Simulation summary

| crystal | space group | method | lattice thermal conductivity at 300 K by Slack's formula [W/(m K)] |
|---|---|---|---|
| AgZn7Ta16O48 | C2/m, monoclinic | Slack's formula on r²SCAN's elastic constants | 2.2 |